Calculated properties

r2SCAN predicts that AuGa₅ (C2/m, no. 12) has a CIELAB lightness of 91, a CIELAB a* of 0.00, a b* of -1 and a chroma C* of 1.
r2SCAN gives Ca2CuAl7 (P-4m2) an unscreened Drude plasma energy of 4.25 eV, a minimum unscreened plasma energy over polarizations of 1.76 eV, an energy of the lowest plasmon mode of 13.53 eV, a solar absorptivity of the opaque material of 39 %, a luminous transmittance of a 10 nm thick film of 14 % and a width of the photon-energy range with hyperbolic dispersion of 0.23 eV.
r2SCAN gives Ca3Mg4Ag2La3 (Imm2) a B0 of 36 GPa.
r2SCAN gives RbZn2(SeO3)2(OH) (P-1) a B0 of 23 GPa.